First-principles data

1. IrPd$_{2}$Pt$_{6}$ (C2/m, #12): r²SCAN Fermi-level spin polarization -3 %
2. CeYb(PO$_{4}$)$_{2}$ (C2, #5): r2SCAN+U Fermi-level spin polarization 100 %